{"compound": "hexagonal DyMg2Cu9", "space_group": "P63/mmc, no. 194", "method": "r2SCAN meta-GGA", "ΔE_hull [meV/atom]": 0.0, "DOS at the Fermi level [per eV per atom]": 0.37, "bare Sommerfeld coefficient [mJ/(mol K²)]": 10.6, "crystallographic density Dx [g/cm³]": 7.64}
{"compound": "BaPd2InSb", "space_group": "P4/nmm", "method": "r2SCAN meta-GGA", "ΔE_hull [meV/atom]": 49, "cohesive energy Ec [eV per atom]": 3.84, "DOS at the Fermi level [per eV per atom]": 0.73, "bare Sommerfeld coefficient [mJ/(mol K²)]": 8.60, "crystallographic density Dx [g/cm³]": 7.95, "DFT+SOC formation energy [eV per atom]": -0.802}
{"compound": "orthorhombic Zr4RhPt", "space_group": "Cmmm, no. 65", "method": "r2SCAN meta-GGA", "ΔE_hull [meV/atom]": 31, "cohesive energy Ec [eV per atom]": 6.33, "DOS at the Fermi level [per eV per atom]": 0.61, "bare Sommerfeld coefficient [mJ/(mol K²)]": 8.64, "crystallographic density Dx [g/cm³]": 9.35, "DFT+SOC formation energy [eV per atom]": -0.675}
{"compound": "LaNiRhSnP", "space_group": "P4/nmm", "method": "r2SCAN meta-GGA", "ΔE_hull [meV/atom]": 45, "cohesive energy Ec [eV per atom]": 5.06, "DOS at the Fermi level [per eV per atom]": 0.59, "bare Sommerfeld coefficient [mJ/(mol K²)]": 7.00, "crystallographic density Dx [g/cm³]": 8.11, "DFT+SOC formation energy [eV per atom]": -0.923}
{"compound": "Sc3CoCu2", "space_group": "Cmmm", "method": "r2SCAN meta-GGA", "ΔE_hull [meV/atom]": 11, "cohesive energy Ec [eV per atom]": 4.37, "DOS at the Fermi level [per eV per atom]": 0.64, "bare Sommerfeld coefficient [mJ/(mol K²)]": 9.06, "crystallographic density Dx [g/cm³]": 5.37}
{"compound": "orthorhombic CrNiAs", "space_group": "Pnma, no. 62", "method": "r2SCAN meta-GGA", "ΔE_hull [meV/atom]": 0.0, "cohesive energy Ec [eV per atom]": 4.01, "DOS at the Fermi level [per eV per atom]": 0.20, "bare Sommerfeld coefficient [mJ/(mol K²)]": 1.38, "crystallographic density Dx [g/cm³]": 7.67}
{"compound": "tetragonal DyNi2B2C", "space_group": "I4/mmm, no. 139", "method": "r2SCAN meta-GGA", "ΔE_hull [meV/atom]": 0.0, "DOS at the Fermi level [per eV per atom]": 0.53, "bare Sommerfeld coefficient [mJ/(mol K²)]": 7.44, "crystallographic density Dx [g/cm³]": 8.11}
{"compound": "trigonal Mg2Ti4CN", "space_group": "P-3m1, no. 164", "method": "r2SCAN meta-GGA", "ΔE_hull [meV/atom]": 56, "cohesive energy Ec [eV per atom]": 5.10, "DOS at the Fermi level [per eV per atom]": 0.59, "bare Sommerfeld coefficient [mJ/(mol K²)]": 11.20, "crystallographic density Dx [g/cm³]": 3.67}
{"compound": "orthorhombic Sr3Pt2Sn2", "space_group": "Pbcm, no. 57", "method": "r2SCAN meta-GGA", "ΔE_hull [meV/atom]": 0.0, "cohesive energy Ec [eV per atom]": 4.25, "DOS at the Fermi level [per eV per atom]": 0.36, "bare Sommerfeld coefficient [mJ/(mol K²)]": 6.02, "crystallographic density Dx [g/cm³]": 7.66, "DFT+SOC formation energy [eV per atom]": -0.903}
{"compound": "rhombohedral AgAl3(BO3)4", "space_group": "R32, no. 155", "method": "r2SCAN meta-GGA", "ΔE_hull [meV/atom]": 59, "cohesive energy Ec [eV per atom]": 6.13, "DOS at the Fermi level [per eV per atom]": 0.11, "bare Sommerfeld coefficient [mJ/(mol K²)]": 5.0, "crystallographic density Dx [g/cm³]": 3.94}
{"compound": "tetragonal HfCo4Al3", "space_group": "P4/mmm, no. 123", "method": "r2SCAN meta-GGA", "ΔE_hull [meV/atom]": 41, "cohesive energy Ec [eV per atom]": 5.01, "DOS at the Fermi level [per eV per atom]": 0.24, "bare Sommerfeld coefficient [mJ/(mol K²)]": 4.56, "crystallographic density Dx [g/cm³]": 8.17, "DFT+SOC formation energy [eV per atom]": -0.508}
{"compound": "tetragonal Ta4FePt", "space_group": "P4/mcc, no. 124", "method": "r2SCAN meta-GGA", "ΔE_hull [meV/atom]": 95, "cohesive energy Ec [eV per atom]": 7.27, "DOS at the Fermi level [per eV per atom]": 0.82, "bare Sommerfeld coefficient [mJ/(mol K²)]": 11.58, "crystallographic density Dx [g/cm³]": 16.24, "DFT+SOC formation energy [eV per atom]": -0.258}
{"compound": "orthorhombic ZrTi2N4", "space_group": "Cmcm, no. 63", "method": "r2SCAN meta-GGA", "ΔE_hull [meV/atom]": 12, "cohesive energy Ec [eV per atom]": 6.62, "DOS at the Fermi level [per eV per atom]": 0.06, "bare Sommerfeld coefficient [mJ/(mol K²)]": 0.98, "crystallographic density Dx [g/cm³]": 5.56}
{"compound": "tetragonal Ba2Au4In3Ga", "space_group": "P-4m2, no. 115", "method": "r2SCAN meta-GGA", "ΔE_hull [meV/atom]": 28, "cohesive energy Ec [eV per atom]": 3.40, "DOS at the Fermi level [per eV per atom]": 0.54, "bare Sommerfeld coefficient [mJ/(mol K²)]": 12.8, "crystallographic density Dx [g/cm³]": 9.58, "DFT+SOC formation energy [eV per atom]": -0.632}
{"compound": "orthorhombic Ca2Au3In", "space_group": "Imm2, no. 44", "method": "r2SCAN meta-GGA", "ΔE_hull [meV/atom]": 85, "cohesive energy Ec [eV per atom]": 3.49, "DOS at the Fermi level [per eV per atom]": 0.53, "bare Sommerfeld coefficient [mJ/(mol K²)]": 7.44, "crystallographic density Dx [g/cm³]": 8.70, "DFT+SOC formation energy [eV per atom]": -0.687}
{"compound": "Sr2Eu2SnF10", "space_group": "I4/mmm", "method": "r2SCAN meta-GGA", "ΔE_hull [meV/atom]": 118, "cohesive energy Ec [eV per atom]": 5.12, "DOS at the Fermi level [per eV per atom]": 0.22, "bare Sommerfeld coefficient [mJ/(mol K²)]": 7.7, "crystallographic density Dx [g/cm³]": 5.35, "DFT+SOC formation energy [eV per atom]": -3.784}
{"compound": "monoclinic La5Cu2Ga5", "space_group": "C2/m, no. 12", "method": "r2SCAN meta-GGA", "ΔE_hull [meV/atom]": 78, "cohesive energy Ec [eV per atom]": 3.99, "DOS at the Fermi level [per eV per atom]": 0.77, "bare Sommerfeld coefficient [mJ/(mol K²)]": 21.7, "crystallographic density Dx [g/cm³]": 6.46}
{"compound": "La2Rh7P4", "space_group": "Pmn21", "method": "r2SCAN meta-GGA", "ΔE_hull [meV/atom]": 0.0, "cohesive energy Ec [eV per atom]": 5.67, "DOS at the Fermi level [per eV per atom]": 0.47, "bare Sommerfeld coefficient [mJ/(mol K²)]": 14.3, "crystallographic density Dx [g/cm³]": 8.87}
{"compound": "hexagonal Pd5Zn", "space_group": "P-62m, no. 189", "method": "r2SCAN meta-GGA", "ΔE_hull [meV/atom]": 31, "cohesive energy Ec [eV per atom]": 3.88, "DOS at the Fermi level [per eV per atom]": 1.15, "bare Sommerfeld coefficient [mJ/(mol K²)]": 16.26, "crystallographic density Dx [g/cm³]": 11.25}
{"compound": "cubic Rb3Pb4F12", "space_group": "Im-3, no. 204", "method": "r2SCAN meta-GGA", "ΔE_hull [meV/atom]": 61, "cohesive energy Ec [eV per atom]": 3.86, "DOS at the Fermi level [per eV per atom]": 0.16, "bare Sommerfeld coefficient [mJ/(mol K²)]": 7.2, "crystallographic density Dx [g/cm³]": 5.34, "DFT+SOC formation energy [eV per atom]": -2.518}
{"compound": "Sr4MnFe3O12", "space_group": "Im-3m", "method": "r2SCAN+U", "ΔE_hull [meV/atom]": 13, "DOS at the Fermi level [per eV per atom]": 0.16, "bare Sommerfeld coefficient [mJ/(mol K²)]": 7.4, "crystallographic density Dx [g/cm³]": 5.59}
{"compound": "monoclinic La8RhIn2", "space_group": "C2/m, no. 12", "method": "r2SCAN meta-GGA", "ΔE_hull [meV/atom]": 26, "cohesive energy Ec [eV per atom]": 4.22, "DOS at the Fermi level [per eV per atom]": 0.98, "bare Sommerfeld coefficient [mJ/(mol K²)]": 25.5, "crystallographic density Dx [g/cm³]": 6.88}
{"compound": "monoclinic Li3La2PaSe6", "space_group": "C2/m, no. 12", "method": "r2SCAN+rVV10", "ΔE_hull [meV/atom]": 66, "cohesive energy Ec [eV per atom]": 4.81, "DOS at the Fermi level [per eV per atom]": 0.48, "bare Sommerfeld coefficient [mJ/(mol K²)]": 13.6, "crystallographic density Dx [g/cm³]": 5.60, "DFT+SOC formation energy [eV per atom]": -1.780}
{"compound": "monoclinic Ca3Pd4Si2", "space_group": "C2/m, no. 12", "method": "r2SCAN meta-GGA", "ΔE_hull [meV/atom]": 63, "cohesive energy Ec [eV per atom]": 4.33, "DOS at the Fermi level [per eV per atom]": 0.38, "bare Sommerfeld coefficient [mJ/(mol K²)]": 8.01, "crystallographic density Dx [g/cm³]": 5.48}
{"compound": "orthorhombic Sr6MgPd", "space_group": "Amm2, no. 38", "method": "r2SCAN meta-GGA", "ΔE_hull [meV/atom]": 72, "cohesive energy Ec [eV per atom]": 2.21, "DOS at the Fermi level [per eV per atom]": 0.72, "bare Sommerfeld coefficient [mJ/(mol K²)]": 13.60, "crystallographic density Dx [g/cm³]": 3.01}
{"compound": "rhombohedral Ba2Rh2Ga", "space_group": "R-3m, no. 166", "method": "r2SCAN+rVV10", "ΔE_hull [meV/atom]": 16, "cohesive energy Ec [eV per atom]": 4.28, "DOS at the Fermi level [per eV per atom]": 0.33, "bare Sommerfeld coefficient [mJ/(mol K²)]": 3.90, "crystallographic density Dx [g/cm³]": 5.88}
{"compound": "orthorhombic Bi2CuZrS5", "space_group": "Cmc21, no. 36", "method": "r2SCAN+rVV10", "ΔE_hull [meV/atom]": 65, "cohesive energy Ec [eV per atom]": 4.19, "DOS at the Fermi level [per eV per atom]": 0.23, "bare Sommerfeld coefficient [mJ/(mol K²)]": 4.95, "crystallographic density Dx [g/cm³]": 6.26, "DFT+SOC formation energy [eV per atom]": -0.767}
{"compound": "tetragonal Nb2RhPt", "space_group": "I4/mmm, no. 139", "method": "r2SCAN meta-GGA", "ΔE_hull [meV/atom]": 0.0, "cohesive energy Ec [eV per atom]": 6.60, "DOS at the Fermi level [per eV per atom]": 0.72, "bare Sommerfeld coefficient [mJ/(mol K²)]": 6.76, "crystallographic density Dx [g/cm³]": 12.65, "DFT+SOC formation energy [eV per atom]": -0.607}
{"compound": "rhombohedral La3Ni7Al2", "space_group": "R-3m, no. 166", "method": "r2SCAN meta-GGA", "ΔE_hull [meV/atom]": 35, "cohesive energy Ec [eV per atom]": 4.69, "DOS at the Fermi level [per eV per atom]": 0.54, "bare Sommerfeld coefficient [mJ/(mol K²)]": 15.2, "crystallographic density Dx [g/cm³]": 7.63}
{"compound": "monoclinic Ba4Ni3C5", "space_group": "C2/m, no. 12", "method": "r2SCAN meta-GGA", "ΔE_hull [meV/atom]": 37, "cohesive energy Ec [eV per atom]": 5.13, "DOS at the Fermi level [per eV per atom]": 0.30, "bare Sommerfeld coefficient [mJ/(mol K²)]": 8.6, "crystallographic density Dx [g/cm³]": 5.42}
{"compound": "tetragonal K2CuNiF6", "space_group": "P4/mmm, no. 123", "method": "r2SCAN+U", "ΔE_hull [meV/atom]": 19, "DOS at the Fermi level [per eV per atom]": 0.11, "bare Sommerfeld coefficient [mJ/(mol K²)]": 2.7, "crystallographic density Dx [g/cm³]": 4.05}
{"compound": "orthorhombic Mg3ZrRh3", "space_group": "Cmmm, no. 65", "method": "r2SCAN meta-GGA", "ΔE_hull [meV/atom]": 100, "cohesive energy Ec [eV per atom]": 4.45, "DOS at the Fermi level [per eV per atom]": 0.33, "bare Sommerfeld coefficient [mJ/(mol K²)]": 5.46, "crystallographic density Dx [g/cm³]": 6.38}